First-principles data

Within PBEsol, tetragonal V₂MoCu (space group P4/nmm, No. 129) is found to have a unit-cell volume of 105.4 Å³, a number of atoms in the cell of 8 and a volume per atom of 13.18 Å³.

Within PBEsol, orthorhombic ordered Ba₀.₅Sr₀.₅Si₂ (space group C222₁, No. 20) is found to have a unit-cell volume (24 atoms) of 569.2 Å³.

orthorhombic LaZn₂ (space group Imma, No. 74) was studied in PBEsol, where its unit-cell volume (12 atoms) equals 253.2 Å³ and its volume per atom equals 21.10 Å³.

Within PBE, TaMoCN (space group P3m1) is found to have a unit-cell volume of 43.12 Å³, a number of atoms in the cell of 4 and a volume per atom of 10.78 Å³.

triclinic Ag₆S₂F₃ (space group P-1, No. 2) was studied in r2SCAN, where its unit-cell volume equals 189.2 Å³ and its number of formula units Z equals 1.

Within r2SCAN+rVV10, monoclinic FrCuAu₂S₂ (space group C2/m, No. 12) is found to have a unit-cell volume (Z = 2) of 336.5 Å³ and a volume per atom of 28.04 Å³.

Within r2SCAN+rVV10, monoclinic beryllium fluoride (space group Cc, No. 9) is found to have a unit-cell volume (144 atoms) of 2274 Å³ and a volume per atom of 15.79 Å³.

Within PBE, monoclinic Pt₃RuGe₂Si₂ (space group Pm, No. 6) is found to have a unit-cell volume of 126.2 Å³ and a number of formula units Z of 1.

orthorhombic silica (space group Pna2₁, No. 33) was studied in PET-OMat-S+D3(BJ) (machine-learned potential), where its unit-cell volume (Z = 4) equals 172.6 Å³ and its volume per atom equals 14.38 Å³.

monoclinic Cu₂CdGa₂Te₅ (space group C2, No. 5) was studied in r2SCAN, where its unit-cell volume (20 atoms) equals 575.8 Å³.

hcp thulium was studied in PBEsol, where its unit-cell volume equals 57.46 Å³ and its number of atoms in the cell equals 2.

Within r2SCAN, Ni8Ge2As (space group Immm) is found to have a unit-cell volume (22 atoms) of 255.2 Å³ and a volume per atom of 11.60 Å³.

Within r2SCAN, triclinic CoGe₇ (space group P-1, No. 2) is found to have a unit-cell volume of 1304 Å³ and a number of formula units Z of 8.

Within r2SCANh, monoclinic Cu₁₆Hg₇ZnGe₈S₃₂ (space group Cm, No. 8) is found to have a unit-cell volume (128 atoms) of 2522 Å³.

Within MACE-MPA-0 (machine-learned potential), monoclinic Cu₃In₂AlO₆ (space group C2/m, No. 12) is found to have a unit-cell volume (24 atoms) of 311.5 Å³ and a volume per atom of 12.98 Å³.

orthorhombic MgNiAg₄Si₂S₈ (space group Amm2, No. 38) was studied in r2SCAN, where its unit-cell volume equals 665.4 Å³ and its number of atoms in the cell equals 32.

Within PBEsol, tetragonal HfMn₂Cu₃ (space group P4/mmm, No. 123) is found to have a unit-cell volume (Z = 1) of 81.40 Å³ and a volume per atom of 13.57 Å³.

monoclinic Ni₂ZnPb₄ (space group C2/m, No. 12) was studied in PBEsol, where its unit-cell volume equals 300.0 Å³ and its number of formula units Z equals 2.

BaHfP2 (space group R-3m) was studied in HSE06, where its unit-cell volume (hexagonal axes, Z = 3) equals 293.8 Å³.

trigonal Ga₅AlAs₅Sb (space group P3m1, No. 156) was studied in PBEsol, where its unit-cell volume (12 atoms) equals 283.9 Å³.

Within r2SCAN+D3(BJ), trigonal Hf₂SnS₄Se₂ (space group P-3m1, No. 164) is found to have a unit-cell volume of 213.4 Å³ and a number of formula units Z of 1.

Within PBEsol, orthorhombic IrGe (space group Pnma, No. 62) is found to have a unit-cell volume (Z = 4) of 123.7 Å³ and a volume per atom of 15.47 Å³.

monoclinic K₂Cu(SO₄)₂·2H₂O (space group P2₁/c, No. 14) was studied in r2SCAN+rVV10, where its unit-cell volume equals 435.1 Å³ and its number of formula units Z equals 2.

Within PET-OMat-S (machine-learned potential), Cs3LaIn2S6 (space group Cm) is found to have a unit-cell volume of 708.9 Å³ and a number of atoms in the cell of 24.